r2SCAN run on IrV2Ti8 [C2/m, monoclinic] finished: distance to the convex hull = 13 meV per atom, crystal binding energy relative to isolated atoms = 5.14 eV atom⁻¹, DOS(EF) = 0.78 per eV per atom, bare Sommerfeld coefficient = 20.1 mJ/(mol K²), ρ_calc = 6.30 g/cm^3, E_form (SOC) = -0.232 eV atom⁻¹
r2SCAN run on Ba2AuGe3 [P-6m2] finished: distance to the convex hull = 105 meV per atom, crystal binding energy relative to isolated atoms = 3.82 eV atom⁻¹, DOS(EF) = 0.78 per eV per atom, bare Sommerfeld coefficient = 11.04 mJ/(mol K²), ρ_calc = 6.72 g/cm^3, E_form (SOC) = -0.634 eV atom⁻¹
r2SCAN run on AlAg7 [P4/mmm, tetragonal] finished: distance to the convex hull = 25 meV per atom, crystal binding energy relative to isolated atoms = 2.97 eV atom⁻¹, DOS(EF) = 0.27 per eV per atom, bare Sommerfeld coefficient = 5.20 mJ/(mol K²), ρ_calc = 9.56 g/cm^3
r2SCAN run on InPt4Ti3 [Pmma, orthorhombic] finished: distance to the convex hull = 80 meV per atom, crystal binding energy relative to isolated atoms = 5.75 eV atom⁻¹, DOS(EF) = 0.63 per eV per atom, bare Sommerfeld coefficient = 11.84 mJ/(mol K²), ρ_calc = 13.51 g/cm^3, E_form (SOC) = -0.839 eV atom⁻¹
r2SCAN run on Zn2PdTi2 [Cmmm, orthorhombic] finished: distance to the convex hull = 74 meV per atom, crystal binding energy relative to isolated atoms = 3.63 eV atom⁻¹, DOS(EF) = 0.61 per eV per atom, bare Sommerfeld coefficient = 7.25 mJ/(mol K²), ρ_calc = 7.29 g/cm^3
r2SCAN run on La2Cu4AsP3 [P-4m2] finished: distance to the convex hull = 47 meV per atom, crystal binding energy relative to isolated atoms = 4.43 eV atom⁻¹, DOS(EF) = 0.18 per eV per atom, bare Sommerfeld coefficient = 4.2 mJ/(mol K²), ρ_calc = 6.77 g/cm^3
r2SCAN run on Mn3Hf3Ge2Si [P-62m, hexagonal] finished: distance to the convex hull = 0.0 meV per atom, crystal binding energy relative to isolated atoms = 5.25 eV atom⁻¹, DOS(EF) = 0.36 per eV per atom, bare Sommerfeld coefficient = 7.56 mJ/(mol K²), ρ_calc = 9.96 g/cm^3, E_form (SOC) = -0.676 eV atom⁻¹
r2SCAN run on Pt2NiTa [I4/mmm, tetragonal] finished: distance to the convex hull = 12 meV per atom, crystal binding energy relative to isolated atoms = 6.68 eV atom⁻¹, DOS(EF) = 0.39 per eV per atom, bare Sommerfeld coefficient = 3.72 mJ/(mol K²), ρ_calc = 18.06 g/cm^3, E_form (SOC) = -0.683 eV atom⁻¹
r2SCAN run on CrMg6S8 [Fm-3m, cubic] finished: distance to the convex hull = 71 meV per atom, crystal binding energy relative to isolated atoms = 3.94 eV atom⁻¹, DOS(EF) = 0.68 per eV per atom, bare Sommerfeld coefficient = 24.2 mJ/(mol K²), ρ_calc = 2.75 g/cm^3
r2SCAN run on TiRhIn [P-62m] finished: distance to the convex hull = 83 meV per atom, crystal binding energy relative to isolated atoms = 4.73 eV atom⁻¹, DOS(EF) = 0.35 per eV per atom, bare Sommerfeld coefficient = 2.52 mJ/(mol K²), ρ_calc = 8.71 g/cm^3
r2SCAN+U run on BaFeP2O8 [C2/m, monoclinic] finished: distance to the convex hull = 57 meV per atom, DOS(EF) = 0.24 per eV per atom, bare Sommerfeld coefficient = 6.8 mJ/(mol K²), ρ_calc = 3.93 g/cm^3
r2SCAN+rVV10 run on Ba2Pd2Al [R-3m] finished: distance to the convex hull = 11 meV per atom, crystal binding energy relative to isolated atoms = 4.02 eV atom⁻¹, DOS(EF) = 0.53 per eV per atom, bare Sommerfeld coefficient = 6.20 mJ/(mol K²), ρ_calc = 5.36 g/cm^3
r2SCAN run on HfTiSbAs [P-3m1] finished: distance to the convex hull = 4 meV per atom, crystal binding energy relative to isolated atoms = 5.00 eV atom⁻¹, DOS(EF) = 0.32 per eV per atom, bare Sommerfeld coefficient = 3.08 mJ/(mol K²), ρ_calc = 8.60 g/cm^3, E_form (SOC) = -0.882 eV atom⁻¹
r2SCAN+rVV10 run on MoInS2 [P6_3/mmc, hexagonal] finished: distance to the convex hull = 77 meV per atom, crystal binding energy relative to isolated atoms = 4.37 eV atom⁻¹, DOS(EF) = 0.39 per eV per atom, bare Sommerfeld coefficient = 3.68 mJ/(mol K²), ρ_calc = 5.73 g/cm^3
r2SCAN run on Sn2In3Mg [Cmmm, orthorhombic] finished: distance to the convex hull = 97 meV per atom, crystal binding energy relative to isolated atoms = 2.54 eV atom⁻¹, DOS(EF) = 0.43 per eV per atom, bare Sommerfeld coefficient = 6.06 mJ/(mol K²), ρ_calc = 6.57 g/cm^3, E_form (SOC) = 0.033 eV atom⁻¹
r2SCAN run on Zn22Ce3 [I4_1/amd, tetragonal] finished: distance to the convex hull = 0.0 meV per atom, crystal binding energy relative to isolated atoms = 2.07 eV atom⁻¹, DOS(EF) = 0.38 per eV per atom, bare Sommerfeld coefficient = 22.5 mJ/(mol K²), ρ_calc = 7.57 g/cm^3
r2SCAN run on Pt19Sr5 [R-3m, rhombohedral] finished: distance to the convex hull = 2 meV per atom, crystal binding energy relative to isolated atoms = 5.56 eV atom⁻¹, DOS(EF) = 0.56 per eV per atom, bare Sommerfeld coefficient = 31.9 mJ/(mol K²), ρ_calc = 15.1 g/cm^3, E_form (SOC) = -0.662 eV atom⁻¹
r2SCAN run on Sn4Ag4Ba3 [Immm, orthorhombic] finished: distance to the convex hull = 22 meV per atom, crystal binding energy relative to isolated atoms = 3.28 eV atom⁻¹, DOS(EF) = 0.47 per eV per atom, bare Sommerfeld coefficient = 12.3 mJ/(mol K²), ρ_calc = 6.62 g/cm^3, E_form (SOC) = -0.500 eV atom⁻¹
r2SCAN run on ZnMg3Y4 [P4/mmm, tetragonal] finished: distance to the convex hull = 5 meV per atom, crystal binding energy relative to isolated atoms = 3.06 eV atom⁻¹, DOS(EF) = 0.83 per eV per atom, bare Sommerfeld coefficient = 15.60 mJ/(mol K²), ρ_calc = 3.88 g/cm^3
r2SCAN run on Sr2Pd4AlGe3 [P-4m2] finished: distance to the convex hull = 52 meV per atom, crystal binding energy relative to isolated atoms = 4.26 eV atom⁻¹, DOS(EF) = 0.52 per eV per atom, bare Sommerfeld coefficient = 12.2 mJ/(mol K²), ρ_calc = 7.13 g/cm^3
r2SCAN run on Ca3Ag8Zn [R3m] finished: distance to the convex hull = 66 meV per atom, crystal binding energy relative to isolated atoms = 2.73 eV atom⁻¹, DOS(EF) = 0.45 per eV per atom, bare Sommerfeld coefficient = 12.6 mJ/(mol K²), ρ_calc = 6.92 g/cm^3
r2SCAN run on RhRuYP2 [I-4m2, tetragonal] finished: distance to the convex hull = 42 meV per atom, crystal binding energy relative to isolated atoms = 5.68 eV atom⁻¹, DOS(EF) = 0.36 per eV per atom, bare Sommerfeld coefficient = 4.30 mJ/(mol K²), ρ_calc = 7.65 g/cm^3
r2SCAN run on Ba2Au2In [Cmmm] finished: distance to the convex hull = 30 meV per atom, crystal binding energy relative to isolated atoms = 3.39 eV atom⁻¹, DOS(EF) = 0.63 per eV per atom, bare Sommerfeld coefficient = 7.40 mJ/(mol K²), ρ_calc = 8.19 g/cm^3, E_form (SOC) = -0.718 eV atom⁻¹
r2SCAN run on GaAgCu [P4/nmm, tetragonal] finished: distance to the convex hull = 68 meV per atom, crystal binding energy relative to isolated atoms = 3.21 eV atom⁻¹, DOS(EF) = 0.23 per eV per atom, bare Sommerfeld coefficient = 1.65 mJ/(mol K²), ρ_calc = 9.09 g/cm^3